We ran HSE12s on orthorhombic V3Zn (space group Cmmm) and found that its conventional cell volume (8 atoms) is 106.1 Å³ and its volume per atom is 13.26 Å³.

We ran DFT-PBE on DyCr2Fe10 (space group Immm) and found that its conventional cell volume is 327.9 Å³, its number of atoms in the cell is 26 and its volume per atom is 12.61 Å³.